Computed values

| Crystal | Space group | Theory | Unit cell volume [Å³] | Number of atoms in the cell |
|---|---|---|---|---|
| Mn$_{6}$GaGe | P4/mmm, #123 | DFT-r2SCAN | 106.6 | 8 |